| crystal | method | colour CIELAB (L*) | colour CIELAB (a*) | colour CIELAB (b*) | colour CIELAB (C*) |
|---|---|---|---|---|---|
| zeta phase Zn13Fe | DFT (r2SCAN) | 86 | 0.00 | -1 | 1 |